Computed values

AMSET without the carriers' screening of phonons (r2SCAN's bands fitted to HSE06's, with spin-orbit coupling) predicts that chalcopyrite-type zinc tin diphosphide has a Seebeck coefficient calculated with AMSET at 600 K and an electron concentration of 10¹⁹ cm⁻³ of -422 uV/K, a polar optical phonon scattering rate of electrons in the pure crystal at 600 K of 31.2 per ps, a POP share of the total electron scattering rate at 600 K (pure crystal) of 86 % and an electrical conductivity at an electron concentration of 10¹⁹ cm⁻³ and 600 K (AMSET) of 135 S/cm.